DFT results

Compound	Space group	Method	Result
In2Ga3N3As2	R3m	HSE06	unit-cell volume (hexagonal axes) 517.8 Å³; number of atoms in the cell 30
Sn₃PbSe₃S	Amm2, No. 38	SOGGA11	conventional cell volume (16 atoms) 410.8 Å³
Ag₃Li	I4/mmm, No. 139	PBE	volume of the unit cell 137.3 Å³; number of atoms in the cell 8; volume per atom 17.17 Å³
Co2NiGe3	Pnma	r2SCAN	cell volume V (Z = 4) 313.2 Å³; volume per atom 13.05 Å³